Simulation summary

DFT (PBEsol) gives CoMn [Pm-3m] a volume of the unit cell (Z = 1) of 22.16 Å³.